DFT results

[r2SCAN] B2 AlNi, at 600 K: median free path (heat carriers) = 18 nm, median speed (heat carriers) = 3.7 km/s, median lifetime (heat carriers) = 4.6 ps
[r2SCAN] BaGd2O4 in Fd-3m, at 600 K: median free path (heat carriers) = 48 nm, median speed (heat carriers) = 2.3 km/s, median lifetime (heat carriers) = 17 ps
[r2SCAN] Tl3AsO4 in #173, at 300 K: median free path (heat carriers) = 12 nm, median speed (heat carriers) = 1.1 km/s, median lifetime (heat carriers) = 12 ps
[r2SCAN+U] Pt2NiZnO6 in #65, at 600 K: median free path (heat carriers) = 34 nm, median speed (heat carriers) = 3.2 km/s, median lifetime (heat carriers) = 10 ps
[r2SCAN+U] Nb6Mn3O11 in #164, at 600 K: median free path (heat carriers) = 42 nm, median speed (heat carriers) = 3.5 km/s, median lifetime (heat carriers) = 10 ps
[r2SCAN] Al2CaSiN4 in #31, at 300 K: median free path (heat carriers) = 180 nm, median speed (heat carriers) = 5.3 km/s, median lifetime (heat carriers) = 30 ps
[r2SCAN] BiRhTi in #216, at 600 K: median free path (heat carriers) = 38 nm, median speed (heat carriers) = 2.1 km/s, median lifetime (heat carriers) = 16 ps
[r2SCAN] monoclinic WZnSr2O6, at 300 K: median free path (heat carriers) = 8.4 nm, median speed (heat carriers) = 2.4 km/s, median lifetime (heat carriers) = 3.7 ps